Crystal, Space group, Functional, Result
C17H10BrNO3, No. 2, r2SCAN+rVV10, shortest C–H bond length 1.08 Å; shortest C–O bond length 1.22 Å; shortest C–N bond length 1.33 Å; nearest-neighbour C–C distance 1.36 Å; shortest C–Br bond length 1.91 Å
SrMg2Au2Pb2, R-3m, DFT-r2SCAN, formation energy per atom -0.47 eV atom⁻¹